DFT results

PBEsol+DMFT at 600 K with a fixed double counting, paramagnetic gives Al₂MnO₂Ru₃Zr₆ (P4mm, no. 99) a paramagnet's gap by DMFT of 0.0 eV, an instantaneous local moment by DMFT of 3.26 μB and a lasting local moment by DMFT of 2.92 μB. r2SCAN gives hexagonal pentavanadium trisilicide a rms displacement along one axis at 298 K (V) of 0.063 Å and a rms displacement along one axis at 298 K (Si) of 0.064 Å. r2SCAN+rVV10 shifted to the HSE06 gap gives BaTm2Se4 (Pnma) (remark: 4f levels left out) a calculated onset above band gap of 0.87 eV, an onset of direct absorption at 10 per μm of 3.60 eV, a direct absorption at 589 nm of 0.00 per μm and an efficiency of an ideal solar cell 0.5 μm thick by direct absorption of 5.4 %. r2SCAN+rVV10 predicts that HfInS₅Sb (P2₁/m, no. 11) has a formation energy of -1.0 eV per atom. r2SCAN+rVV10 shifted to the HSE06 gap predicts that C₁₂H₁₀Cu₃I₃N₆ (P1̄, no. 2) has a calculated onset above band gap of 0.11 eV, an onset of direct absorption at 10 per μm of 3.14 eV, a direct absorption at 589 nm of 0.00 per μm and an efficiency of an ideal solar cell 0.5 μm thick by direct absorption of 7.7 %. HSE06 gives Cl on O's site next to interstitial H in monoclinic ZrO2 (P21/c) a metastable transition level above valence band (+1/0) of 3.01 eV and a metastable transition level below conduction band (+1/0) of 2.20 eV. r2SCAN predicts that a tantalum substitutional on niobium (site 1 of 2) in IrNb (Pmma, no. 51) (1 in 12) has a lattice constant a of 13.73 Å, a lattice constant b of 2.861 Å, a lattice constant c of 4.844 Å, a mean distance from the doped site to its 12 nearest neighbours of 2.825 Å and a change in volume per atom of -0.004 %. DD-RSH-CAM gives a mercury interstitial in Cd₃Cl₈Hg (R3̄m, no. 166) (remark: further charges may be stable) a transition level above valence band (+2/+1) of 3.49 eV, a transition level below conduction band (+2/+1) of 1.93 eV, a transition level above valence band (+1/0) of 3.62 eV and a transition level below conduction band (+1/0) of 1.80 eV. r2SCAN+U predicts that LiZn2Mn3O8 (C2/m) has a formation energy of -2.0 eV per atom. r2SCAN predicts that AsPd₈S₂ (C2/m, no. 12) has a formation energy of -0.2 eV per atom. r2SCAN predicts that Ba₂Ga₄Pt₅ (Fmmm, no. 69) has an interband ε2 (0.5 eV) of 103, an interband ε2 (0.75 eV) of 70, an interband ε2 (1 eV) of 48, an interband ε2 (1.25 eV) of 27, an interband ε2 (1.5 eV) of 20 and an interband ε2 (2 eV) of 11. r2SCAN predicts that Ga₄NiTm (Cmcm, no. 63) has a bulk modulus of 102 GPa. r2SCAN gives BaCuIn3 (I4mm) a wavelength (dip in reflectance) of 540 nm and a reflectance (dip in reflectance) of 52 %. HSE06 predicts that Ga3Bi3Te4Se2 (P-1) has a calculated smallest direct gap of 0.278 eV. r2SCAN predicts that trigonal yttrium oxysulphide has an electron Frohlich coupling of 1.71, an electron polaron binding of 106 meV, an electron polaron mass of 0.95 m_e, a hole Frohlich coupling of 2.43 and a hole polaron binding of 153 meV. r2SCAN+rVV10 predicts that BaCuGeSr (R3m, no. 160) has a unscreened plasma energy of free electrons of 2.63 eV, a least unscreened plasma energy over polarisations of 1.40 eV, a lowest plasmon of 9.26 eV, a sunlight absorbed by an opaque piece of 54 %, a daylight through a 10 nm film of 45 % and a width of hyperbolic range of 0.00 eV. r2SCAN gives As₂CaLaRh₅ (P4/mmm, no. 123) a colour CIELAB (L*) of 80, a colour CIELAB (a*) of 0.00, a colour CIELAB (b*) of 9 and a colour CIELAB (C*) of 9. r2SCAN+rVV10 gives SSbSeTl (P1̄, no. 2) an energy above hull of 15 meV/atom, a cohesive energy of 3.12 eV/atom, a density of 6.43 g/cm³ and a formation energy with spin-orbit coupling of -0.349 eV/atom. r2SCAN+rVV10 gives Ca₅In (P4/mmm, no. 123) a density of states within about 0.4 eV of the Fermi level of 0.867 states/eV per atom. r2SCAN+rVV10 gives SbPS₄ (antimony thiophosphate) (P2₁/m, no. 11) an electron effective mass of 0.79 electron masses. r2SCAN gives Ca4AuN2 (Cmcm) a volume of 20 Å³ per atom. HSE12s predicts that the (001) Ru₂Si surface (C2/m, no. 12) (16.2 Å film) has a calculated band gap of 0.0 eV. r2SCAN+SOC predicts that SnCl₄·8H₂O (C2/c, no. 15) has a valence spin splitting of 0.00 meV, a valence spin splitting coefficient α of 0.00 eV Å, a conduction spin splitting of 0.00 meV and a conduction spin splitting coefficient α of 0.00 eV Å. r2SCAN+U+rVV10 gives Fe(H2PO4)2·2H2O (P21/c) a rms displacement at 298 K (Fe, a) of 0.098 Å, a rms displacement at 298 K (Fe, b) of 0.087 Å, a rms displacement at 298 K (Fe, c) of 0.091 Å, a rms displacement at 298 K (H, a) of 0.164 Å, a rms displacement at 298 K (H, b) of 0.165 Å and a rms displacement at 298 K (H, c) of 0.157 Å. r2SCAN+rVV10 predicts that Br₈Li₃Os (C222, no. 21) has a nearest neighbours (Os–Br) of 2.45 Å and a nearest neighbours (Li–Br) of 2.47 Å. RPA+ on r2SCAN's orbitals gives Ge migration by the vacancy mechanism in Ga2O3 (β-phase, on Ga's site, paired with a vacancy of Ga, charge -2) (remark: this method missed its lab check) a migration barrier (along [0 1 0]) of 2.90 eV. r2SCAN gives Sr(NO₃)₂ (strontium nitrate) (Pa3̄, no. 205) a field gradient Vzz (Sr) of -2.38 ×10²¹ V/m², a field gradient's asymmetry (Sr) of 0.00, a quadrupole coupling size (Sr) of 17.6 MHz, a highest NQR line (Sr) of 2.93 MHz, a field gradient Vzz (N) of -0.45 ×10²¹ V/m² and a field gradient's asymmetry (N) of 0.00. r2SCAN predicts that Li₄Np₃S₈Ti (R3̄m, no. 166) has a states at Fermi level with spin-orbit coupling of 0.19 per eV per atom. r2SCAN+rVV10 predicts that S₆Sc₅Se₂ (P4₃32, no. 212) has a bulk modulus of 56 GPa. r2SCAN gives Li2Sn(OH)6 (P21/c) a highest polar longitudinal frequency of 3633 cm-1. r2SCAN gives Be₃Pb₃S₂Se₄ (Cm, no. 8) (-1.5% uniaxial strain along [010]) a volume of 25 Å³ per atom. HSE06 predicts that a vanadium substitutional on magnesium in Ca₃MgO₄ (Cmmm, no. 65) has a transition level above valence band (+3/+2) of 0.78 eV, a transition level below conduction band (+3/+2) of 4.83 eV, a transition level above valence band (+2/+1) of 1.86 eV, a transition level below conduction band (+2/+1) of 3.75 eV, a transition level above valence band (+1/0) of 3.07 eV and a transition level below conduction band (+1/0) of 2.55 eV.